Formula; Symmetry; Theory; Result
CaZnSi; Pnma, no. 62; r2SCAN; "imaginary part of the interband dielectric function at 0.5 eV 4.9; imaginary part of the interband dielectric function at 0.75 eV 2.6; imaginary part of the interband dielectric function at 1 eV 6.2; imaginary part of the interband dielectric function at 1.25 eV 11; imaginary part of the interband dielectric function at 1.5 eV 25; imaginary part of the interband dielectric function at 2 eV 21"
Ba2Mg4Ga3Al; P-4m2, no. 115; r2SCAN; "imaginary part of the interband dielectric function at 0.5 eV 54; imaginary part of the interband dielectric function at 0.75 eV 35; imaginary part of the interband dielectric function at 1 eV 27; imaginary part of the interband dielectric function at 1.25 eV 15; imaginary part of the interband dielectric function at 1.5 eV 9.0; imaginary part of the interband dielectric function at 2 eV 14"
ScTaMn4; R3m, no. 160; r2SCAN; "imaginary part of the interband dielectric function at 0.5 eV 53; imaginary part of the interband dielectric function at 0.75 eV 43; imaginary part of the interband dielectric function at 1 eV 41; imaginary part of the interband dielectric function at 1.25 eV 35; imaginary part of the interband dielectric function at 1.5 eV 31; imaginary part of the interband dielectric function at 2 eV 26"
Ba3Pd2Au3; Cmcm, no. 63; r2SCAN; "imaginary part of the interband dielectric function at 3 eV 7.9; imaginary part of the interband dielectric function at 5 eV 4.3"
Sc2Pd6B; R-3m, no. 166; r2SCAN; "imaginary part of the interband dielectric function at 3 eV 16; imaginary part of the interband dielectric function at 5 eV 7.9"
Pd5Cu4Ag; P4/mmm, no. 123; r2SCAN; "imaginary part of the interband dielectric function at 0.5 eV 29; imaginary part of the interband dielectric function at 0.75 eV 24; imaginary part of the interband dielectric function at 1 eV 28; imaginary part of the interband dielectric function at 1.25 eV 25; imaginary part of the interband dielectric function at 1.5 eV 23; imaginary part of the interband dielectric function at 2 eV 18"
LaGaN; R-3m, no. 166; r2SCAN; "imaginary part of the interband dielectric function at 0.5 eV 9.5; imaginary part of the interband dielectric function at 0.75 eV 6.7; imaginary part of the interband dielectric function at 1 eV 6.4; imaginary part of the interband dielectric function at 1.25 eV 6.9; imaginary part of the interband dielectric function at 1.5 eV 6.6; imaginary part of the interband dielectric function at 2 eV 8.4"
Ca2Mg3; P4/mmm; r2SCAN; "imaginary part of the interband dielectric function at 3 eV 4.9; imaginary part of the interband dielectric function at 5 eV 1.8"
AgAu3Zn; P-1; r2SCAN; "imaginary part of the interband dielectric function at 0.5 eV 105; imaginary part of the interband dielectric function at 0.75 eV 55; imaginary part of the interband dielectric function at 1 eV 29; imaginary part of the interband dielectric function at 1.25 eV 15; imaginary part of the interband dielectric function at 1.5 eV 8.6; imaginary part of the interband dielectric function at 2 eV 4.5"
ScMgZn10; Pmmm, no. 47; r2SCAN; "imaginary part of the interband dielectric function at 0.5 eV 77; imaginary part of the interband dielectric function at 0.75 eV 59; imaginary part of the interband dielectric function at 1 eV 40; imaginary part of the interband dielectric function at 1.25 eV 32; imaginary part of the interband dielectric function at 1.5 eV 29; imaginary part of the interband dielectric function at 2 eV 27"
HfAu2Zn8; Immm, no. 71; r2SCAN; "imaginary part of the interband dielectric function at 0.5 eV 60; imaginary part of the interband dielectric function at 0.75 eV 50; imaginary part of the interband dielectric function at 1 eV 53; imaginary part of the interband dielectric function at 1.25 eV 45; imaginary part of the interband dielectric function at 1.5 eV 38; imaginary part of the interband dielectric function at 2 eV 28"
ScRh4Zn3; R-3m, no. 166; r2SCAN; "imaginary part of the interband dielectric function at 0.5 eV 59; imaginary part of the interband dielectric function at 0.75 eV 27; imaginary part of the interband dielectric function at 1 eV 18; imaginary part of the interband dielectric function at 1.25 eV 19; imaginary part of the interband dielectric function at 1.5 eV 17; imaginary part of the interband dielectric function at 2 eV 17"
SrPdCuSb2; P4/nmm, no. 129; r2SCAN; "imaginary part of the interband dielectric function at 3 eV 12; imaginary part of the interband dielectric function at 5 eV 8.0"
Sr2MgPd4As3; P-4m2; r2SCAN; "imaginary part of the interband dielectric function at 0.5 eV 64; imaginary part of the interband dielectric function at 0.75 eV 32; imaginary part of the interband dielectric function at 1 eV 23; imaginary part of the interband dielectric function at 1.25 eV 15; imaginary part of the interband dielectric function at 1.5 eV 17; imaginary part of the interband dielectric function at 2 eV 9.9"
YAgO; Cmce, no. 64; r2SCAN; "imaginary part of the interband dielectric function at 3 eV 3.3; imaginary part of the interband dielectric function at 5 eV 4.4"
ScRu6P4; P-6m2, no. 187; r2SCAN; "imaginary part of the interband dielectric function at 3 eV 17; imaginary part of the interband dielectric function at 5 eV 13"